DFT results

CdNiPuO6 [C2/c]
functional: hybrid DFT (HSE06)
magnitude of the largest Pu magnetic moment within atomic spheres: 1.30 Bohr magnetons
magnitude of the largest Ni magnetic moment within atomic spheres: 0.88 Bohr magnetons
magnitude of the largest O magnetic moment within atomic spheres: 0.18 Bohr magnetons

MnAmI6 [C2/m]
functional: hybrid DFT (HSE06)
magnitude of the largest Am magnetic moment within atomic spheres: 5.93 Bohr magnetons
magnitude of the largest Mn magnetic moment within atomic spheres: 4.49 Bohr magnetons
magnitude of the largest I magnetic moment within atomic spheres: 0.14 Bohr magnetons

NaBiVCl6 [P-31c]
functional: hybrid DFT (HSE06)
magnitude of the largest V magnetic moment within atomic spheres: 2.51 Bohr magnetons

Li2SnVBr6 [R3]
functional: hybrid DFT (HSE06)
magnitude of the largest V magnetic moment within atomic spheres: 2.59 Bohr magnetons

K1 Na1 O4 Ru1 [#11]
functional: hybrid DFT (HSE06)
magnitude of the largest Ru magnetic moment within atomic spheres: 0.82 Bohr magnetons
magnitude of the largest O magnetic moment within atomic spheres: 0.18 Bohr magnetons

Co2 F6 Rb1 [#12]
functional: hybrid DFT (HSE06)
magnitude of the largest Co magnetic moment within atomic spheres: 2.96 Bohr magnetons
magnitude of the largest F magnetic moment within atomic spheres: 0.14 Bohr magnetons

C2 Ce5 Cl9 [#2]
functional: hybrid DFT (HSE06)
magnitude of the largest Ce magnetic moment within atomic spheres: 0.96 Bohr magnetons

Co4 In1 O8 [#8]
functional: hybrid DFT (HSE06)
magnitude of the largest Co magnetic moment within atomic spheres: 1.26 Bohr magnetons
magnitude of the largest O magnetic moment within atomic spheres: 0.11 Bohr magnetons

Br6 Mo1 Tl2 [#87]
functional: hybrid DFT (HSE06)
magnitude of the largest Mo magnetic moment within atomic spheres: 1.50 Bohr magnetons

NaMnBr5 [P-1]
functional: hybrid DFT (HSE06)
magnitude of the largest Mn magnetic moment within atomic spheres: 3.91 Bohr magnetons
magnitude of the largest Br magnetic moment within atomic spheres: 0.33 Bohr magnetons

F5 Na2 V1 [#15]
functional: hybrid DFT (HSE06)
magnitude of the largest V magnetic moment within atomic spheres: 1.53 Bohr magnetons

Br6 Rb1 Sc1 Y1 [#163]
functional: hybrid DFT (HSE06)
magnitude of the largest Sc magnetic moment within atomic spheres: 0.69 Bohr magnetons

Br4 I2 K2 U1 [#12]
functional: hybrid DFT (HSE06)
magnitude of the largest U magnetic moment within atomic spheres: 1.94 Bohr magnetons

Ca1 Cl5 In1 Mn1 [#15]
functional: hybrid DFT (HSE06)
magnitude of the largest Mn magnetic moment within atomic spheres: 4.36 Bohr magnetons

Tl3CdMn2Cl9 [P-3m1]
functional: hybrid DFT (HSE06)
magnitude of the largest Mn magnetic moment within atomic spheres: 4.44 Bohr magnetons

F6 Fr2 Hg1 [#225]
functional: hybrid DFT (HSE06)
magnitude of the largest Hg magnetic moment within atomic spheres: 0.59 Bohr magnetons
magnitude of the largest F magnetic moment within atomic spheres: 0.24 Bohr magnetons